Calculated properties

According to r2SCAN+D4, InGaAl2S6 [R3] has a unit cell volume (hexagonal axes) of 552.7 Å³ and a number of atoms in the cell of 30.
At the r2SCAN level, FeAlGe [I4mm] shows a unit cell volume (Z = 2) of 78.60 Å³.
At the PET-MAD-S 1.6 (machine-learned potential) level, Na2NiZnO4 [P2/m] shows a unit cell volume of 80.04 Å³, a number of formula units Z of 1 and a volume per atom of 10.00 Å³.
According to r2SCAN, Al5GaN4AsP [P3] has a unit cell volume (Z = 1) of 164.4 Å³.
At the r2SCAN level, beta-silver bismuth selenide shows a unit cell volume (hexagonal axes) of 298.3 Å³ and a number of atoms in the cell of 12.
According to PBEsol, La3ZnGa2 [P4/mmm] has a conventional cell volume (6 atoms) of 152.3 Å³.
At the SevenNet-0 (machine-learned potential) level, CoNiSi4 [R-3m] shows a volume of the unit cell (hexagonal axes) of 471.5 Å³, a number of atoms in the cell of 36 and a volume per atom of 13.10 Å³.
According to PBE, CaMg7Si4 [P-43m] has a cell volume (12 atoms) of 270.5 Å³.
At the r2SCAN level, Cs2AuBr [P4/mmm] shows a volume of the unit cell (Z = 1) of 160.1 Å³.
At the r2SCAN+U level, Li2CoO3 [C2/m] shows a unit cell volume (Z = 4) of 190.8 Å³.
At the SOGGA level, GdSc3In2N6 [P3m1] shows a conventional cell volume of 146.1 Å³, a number of formula units Z of 1 and a volume per atom of 12.18 Å³.
At the PBE level, hexagonal tantalum diboride shows a volume of the conventional unit cell of 27.70 Å³ and a number of atoms in the cell of 3.
At the PET-MAD-S 1.6 (machine-learned potential) level, AlInGa2As3Sb [Amm2] shows a unit cell volume of 410.9 Å³, a number of formula units Z of 2 and a volume per atom of 25.68 Å³.
According to r2SCAN, FeCoRuGe [P21/m] has a unit cell volume (Z = 2) of 100.6 Å³.
According to PBEsol, Cs4Co2SeS3F2 [Cm] has a cell volume V of 520.5 Å³, a number of formula units Z of 2 and a volume per atom of 21.69 Å³.
At the r2SCAN level, La2GdAuO6 [P-1] shows a unit-cell volume of 154.0 Å³ and a number of atoms in the cell of 10.
According to HSEsol, gadolinium aluminate perovskite has a unit-cell volume (20 atoms) of 202.6 Å³ and a volume per atom of 10.13 Å³.
According to PBEsol, PdCu2AuSn2 [I4mm] has a cell volume V of 203.9 Å³, a number of atoms in the cell of 12 and a volume per atom of 16.99 Å³.
At the r2SCAN level, Zr6TiGeO16 [C2] shows a unit cell volume of 530.8 Å³ and a number of formula units Z of 2.
At the HSE06 level, Zr2GeSeS4 [R3m] shows a cell volume V (hexagonal axes, Z = 3) of 650.4 Å³.
According to r2SCAN, Zr3NO [R-3] has a volume of the conventional unit cell (hexagonal axes, Z = 6) of 432.7 Å³ and a volume per atom of 14.42 Å³.
At the PBE level, ordered Hf0.5Zr0.5C [R-3m] shows a volume of the unit cell (hexagonal axes) of 153.8 Å³ and a number of atoms in the cell of 12.
At the r2SCAN level, Ti (titanium) [Im-3m] shows a unit cell volume (2 atoms) of 34.41 Å³.
At the r2SCAN level, Na2(NO2)(NO3) [P1] shows a cell volume (9 atoms) of 115.5 Å³.
At the PBEsol level, Ge2N2O [Imm2] shows a unit cell volume of 138.4 Å³ and a number of atoms in the cell of 10.
At the r2SCAN level, ordered Cs0.5Na0.5CaReO5 [P21/m] shows a cell volume of 508.5 Å³ and a number of atoms in the cell of 32.
According to r2SCAN, ErMgAg [P-62m] has a volume of the unit cell of 204.9 Å³ and a number of formula units Z of 3.
At the HISS level, NaZrRhSn [F-43m] shows a unit cell volume (16 atoms) of 283.2 Å³.
According to LDA, ScYN2 [P4/mmm] has a volume of the unit cell of 50.23 Å³ and a number of formula units Z of 1.
According to r2SCAN, CaLuCuSe3 [Cmcm] has a cell volume (Z = 4) of 541.4 Å³.
According to r2SCAN+rVV10, SnBi4Po7 [P-3m1] has a unit cell volume (12 atoms) of 435.2 Å³.
According to r2SCAN+rVV10, Ba14Cu2In4N7 [P2/m] has a conventional cell volume (54 atoms) of 1569 Å³.